According to r²SCAN, Zr2CuAs4 in P-4m2 (-1.5% (001) biaxial strain) has a lowest zone-centre optic mode frequency (negative when imaginary) of 78.52 cm⁻¹.
According to r²SCAN, Hf2Ta2Ru in I4/mmm has an average atomic basin volume of hafnium from Bader analysis of 14.7 Å³, an average atomic basin volume of tantalum from Bader analysis of 19.8 Å³ and an average atomic basin volume of ruthenium from Bader analysis of 22.4 Å³.
At the r2SCAN+SOC level, conduction electrons in orthorhombic La2TiO5 shows a S at carrier concentration 1e+18 cm⁻³ and T = 300 K of -663 μV/K, a S at carrier concentration 1e+19 cm⁻³ and T = 300 K of -465 μV/K, a S at carrier concentration 1e+20 cm⁻³ and T = 300 K of -268 μV/K and a S at carrier concentration 1e+21 cm⁻³ and T = 300 K of -83 μV/K.
According to r2SCAN+rVV10, ZrRhNiIn in F-43m has a formation enthalpy of -0.60 eV atom⁻¹.
According to HSE06, KYO2 in P63/mmc has a calculated minimum direct band gap of 5.714 eV.
According to r²SCAN, Li4UO5 in I4/m has a net spin moment of 0.00 μB/atom.
At the r2SCAN+U+rVV10 level, Pb2FeO2BrCl in Cm shows a m_h* (DOS) of 15 mₑ, a valence-band effective DOS at 300 K of 1.5e+21 per cm³ and an energy offset ΔE to the next same-spin valence band of 0.27 eV.
At the HSEsol level, the (11-20) surface of TiTa6Nb2 in P-3m1 (6.9 Å film) (remark: doubtful: it includes the strain energy of another functional's geometry) shows a surface formation energy of 2.64 J/m².
At the HSE06 level, interstitial H in WO2Cl2 in Pmc21 (remark: further charges may be stable) shows a (+1/0) defect level above the top of the valence band of 2.44 eV and a (+1/0) defect level below the bottom of the conduction band of 0.76 eV.
At the r2SCAN+rVV10 level, double perovskite Cs2AgAsCl6 shows a formation enthalpy of -1.50 eV atom⁻¹.
According to r²SCAN, CrFe2Rh in I-4m2 has an atomic volume of 13.0 Å3/atom.
At the r²SCAN level, Be3SiB2 in R-3m shows a ρ_calc of 2.33 g/cm3, an E_hull (compound itself excluded from the hull) of 72 meV atom⁻¹, an energy of cohesion of 4.73 eV atom⁻¹ and a DOS at the Fermi level of 0.17 per eV per atom.
According to PET-OMat-S (machine-learned potential), SrNiCuAu in Pm (+1% (100) biaxial strain) has a strain energy per atom of 1.209 meV atom⁻¹ and a mean in-plane stress σ_∥ (positive = tensile) of 0.906 GPa.
At the r²SCAN level, Y2Ir4GeSi3 in P-4m2 shows an Y 4d projected DOS at the Fermi level (states/eV per Y atom) of 0.59, an Ir 5d projected DOS at the Fermi level (states/eV per Ir atom) of 0.34, a Ge 4s projected DOS at the Fermi level (states/eV per Ge atom) of 0.020, a Ge 4p projected DOS at the Fermi level (states/eV per Ge atom) of 0.36 and a Si 3p projected DOS at the Fermi level (states/eV per Si atom) of 0.27.
According to r2SCAN+U, MnHfTiO6 in P42nm has an atomic volume of 10.7 Å3/atom.
According to HSE06, ZrSnPt2Se8 in P2/m has a calculated bandgap energy of 0.96 eV.